First-principles data

Q: What does PBEsol give for Al3As2Sb in I-4m2?
A: The compression modulus is 65 GPa.

Task: estimate the r2SCAN result for BaHfSe3 in Pnma.
Answer: compression modulus 66 GPa

Task: estimate the r2SCAN+rVV10 result for BaZn(BF4)F3 in P21/m.
Answer: compression modulus 58 GPa

Task: estimate the PET-OMAD-S (machine-learned potential) result for CdZn2S2Te in P3m1.
Answer: compression modulus 59 GPa

Q: What does r2SCAN give for Pd2Sn4Bi3 in R-3m?
A: The compression modulus is 68 GPa.

Q: What does r2SCAN give for HfTiB2 in P4/mmm?
A: The compression modulus is 173 GPa.

Q: What does PBEsol give for Al2PAs in R3m?
A: The compression modulus is 79 GPa.

Q: What does PBEsol give for antiperovskite Ca3NBi in Pm-3m?
A: The compression modulus is 59 GPa.